First-principles data

Calculations on monoclinic Rb₃Ag intermetallic [P2₁/m, #11] (wavelength: 633, thickness: 10) with r2SCAN meta-GGA yield a minimum plasma energy over polarizations of 2.01 eV, a ratio of the second-largest to the largest principal plasma energy of 0.74, a transparency bandwidth above the lowest plasmon energy of 14.79 eV, a reflectivity at 633 nm of 48 %, a Q_LSP (−ε′/ε″) at 633 nm of 0.99 and a L* of 71.
Calculations on Pr3SbTe2 [C2/m] with r2SCAN+rVV10 yield a minimum plasma energy over polarizations of 4.07 eV, a ratio of the second-largest to the largest principal plasma energy of 0.98, a solar absorptivity of a planar surface of 55 %, a visible light transmittance of a film 10 nm thick of 62 %, a Q_LSP (−ε′/ε″) at 633 nm of 0.00 and a reflectivity at 633 nm of 17 %.
With DFT (PBEsol), we obtain for Mg3Hf2N4 [R-3m] (wavelength: 633, thickness: 10) a minimum plasma energy over polarizations of 1.64 eV, a ratio of the second-largest to the largest principal plasma energy of 1, a reflectivity at 633 nm of 16 %, a Q_LSP (−ε′/ε″) at 633 nm of 0.00, a L* of 49 and a color coordinate a* of 3.
Calculations on rhombohedral Mg₁₄GeO₁₃ [R3̄m, #166] with r2SCAN meta-GGA yield a minimum plasma energy over polarizations of 0.01 eV, a ratio of the second-largest to the largest principal plasma energy of 1, a solar absorptivity of a planar surface of 64 %, a Q_LSP (−ε′/ε″) at 555 nm of 0.00 and a reflectivity at 555 nm of 23 %.
Calculations on triclinic bismuth mercury tantalum fluoride Bi₂Hg₄TaF₁₂ [P1, #1] (wavelength: 633, thickness: 10) with r2SCAN+rVV10 yield a minimum plasma energy over polarizations of 0.00 eV, a ratio of the second-largest to the largest principal plasma energy of 0.60, a transparency bandwidth above the lowest plasmon energy of 2.11 eV, a reflectivity at 633 nm of 50 %, a Q_LSP (−ε′/ε″) at 633 nm of 0.90 and a L* of 73.
With r2SCAN meta-GGA, we obtain for tetragonal zinc scandium titanium nitride ZnSc₈Ti₉N₁₈ [P4/mmm, #123] a minimum plasma energy over polarizations of 4.67 eV, a ratio of the second-largest to the largest principal plasma energy of 0.84, a solar absorptivity of a planar surface of 49 %, a visible light transmittance of a film 10 nm thick of 67 %, a Q_LSP (−ε′/ε″) at 633 nm of 0.00 and a reflectivity at 633 nm of 15 %.
Calculations on orthorhombic cesium lithium yttrium telluride CsLiYTe₃ [Cmcm, #63] with r2SCAN meta-GGA yield a minimum plasma energy over polarizations of 1.13 eV, a ratio of the second-largest to the largest principal plasma energy of 0.59, a solar absorptivity of a planar surface of 72 %, a Q_LSP (−ε′/ε″) at 1550 nm of 0.84, a reflectivity at 1550 nm of 62 % and a reflectance difference between polarizations at 1550 nm of 42 points.
With r2SCAN meta-GGA, we obtain for tetragonal neodymium bismuth hafnium oxide Nd₂BiHfO₄ [P4/mmm, #123] a minimum plasma energy over polarizations of 0.12 eV, a ratio of the second-largest to the largest principal plasma energy of 1, a solar absorptivity of a planar surface of 52 %, a visible light transmittance of a film 10 nm thick of 94 %, a Q_LSP (−ε′/ε″) at 633 nm of 0.00 and a reflectivity at 633 nm of 47 %.
With r2SCAN meta-GGA, we obtain for triclinic barium bismuth oxide Ba₈Bi₆O₂₁ [P1̄, #2] a minimum plasma energy over polarizations of 0.93 eV, a ratio of the second-largest to the largest principal plasma energy of 0.86, a solar absorptivity of a planar surface of 81 %, a visible light transmittance of a film 10 nm thick of 73 %, a Q_LSP (−ε′/ε″) at 633 nm of 0.00 and a reflectivity at 633 nm of 19 %.